Sr3CaSe4 in Cmmm, #65 by r²SCAN with spin–orbit coupling -> SO split-off energy 0.40 eV, spin-splitting energy ΔE (VB) 0.00 meV, valence-band spin-splitting coefficient α 0.00 eV Å, spin splitting of the conduction band 0.00 meV, CB spin-splitting coefficient α 0.00 eV Å